Simulation summary

Sr2AgAu2 (space group Immm) by r²SCAN => DOS(EF) 0.44 per eV per atom